* Ag2GeHgSe3Te (No. 8): r2SCAN+rVV10 unit cell volume 433.9 Å³, number of atoms in the cell 16
* Ni2MnIn (P4/mmm): PBE unit cell volume (4 atoms) 55.99 Å³, volume per atom 14.00 Å³
* Ag2CaS2 (No. 164): r2SCAN unit cell volume (Z = 1) 103.6 Å³
* ReAl (P4/nmm): r2SCAN unit cell volume 56.44 Å³, number of formula units Z 2
* CsKLi2Se4Zr (No. 3): MS1 unit cell volume 285.8 Å³, number of formula units Z 1
* La2NiPdSn2 (No. 187): PBEsol unit cell volume 140.3 Å³, number of formula units Z 1, volume per atom 23.38 Å³
* CuMgSr (No. 129): rev-vdW-DF2 unit cell volume 155.5 Å³, number of formula units Z 2
* SrHfO3 (Amm2): PBE (remark: doubtful) unit cell volume (Z = 2) 140.7 Å³
* MoPd5 (P-62m): EAM (force field) unit cell volume 92.12 Å³, number of formula units Z 1
* AgSr2Tl (No. 11): PBEsol unit cell volume (8 atoms) 262.5 Å³
* Ir4Li8MgMn3 (No. 111): PBE unit cell volume 219.2 Å³, number of formula units Z 1
* BeTe2Zn (No. 156): PBEsol unit cell volume (Z = 1) 99.66 Å³, volume per atom 24.91 Å³
* AlCNb2 (No. 166): r2SCAN unit cell volume (hexagonal axes, Z = 3) 177.8 Å³, volume per atom 14.82 Å³
* Ir5Nb3 (No. 38): PBEsol unit cell volume (16 atoms) 241.7 Å³
* CrInPd6 (No. 123): CHGNet 0.3.0 (machine-learned potential) unit cell volume 125.7 Å³, number of formula units Z 1
* ordered CdSe0.4Te0.6 (No. 160): PET-MAD-S 1.6 (machine-learned potential) unit cell volume (hexagonal axes, 30 atoms) 977.9 Å³
* NaO2Y (No. 156): r2SCAN+rVV10 unit cell volume (20 atoms) 274.2 Å³
* Sn2Cd6TeSSe6 (Amm2): PET-OMAD-S (machine-learned potential) unit cell volume 749.8 Å³, number of formula units Z 2, volume per atom 23.43 Å³
* Rb2VI4Cl2 (C2/m): r2SCAN+U+rVV10 unit cell volume (Z = 2) 630.9 Å³
* AlGa2N3 (No. 22): r2SCAN unit cell volume (24 atoms) 266.0 Å³
* ordered Hf0.5Zr0.25Ti1.25N (No. 38): PBEsol unit cell volume (24 atoms) 318.3 Å³
* Co3Ni7 (No. 12): r2SCAN unit cell volume 212.0 Å³, number of atoms in the cell 20
* hexagonal B2Mg: r2SCAN unit cell volume (3 atoms) 28.65 Å³
* NbSbSi (No. 129): PBEsol unit cell volume 107.3 Å³, number of formula units Z 2